{"compound": "monoclinic CrTlRb2Br6", "space_group": "P21/c, No. 14", "method": "r2SCAN+U+rVV10", "electron mass (along b) [m_e]": 6.7, "electron mass (at 21° from the normal to the bc plane) [m_e]": 9.0}
{"compound": "trigonal Zn8RuSc3", "space_group": "P3m1, No. 156", "method": "DFT (r2SCAN)", "plasma frequency [eV]": 2.25, "rms Fermi velocity [×10⁵ m/s]": 2.27, "resistivity times mean free path [×10⁻¹⁶ Ω m²]": 24.2, "lowest plasma frequency [eV]": 1.90, "highest plasma frequency [eV]": 2.40, "resistivity times mean free path along best axis [×10⁻¹⁶ Ω m²]": 21.6}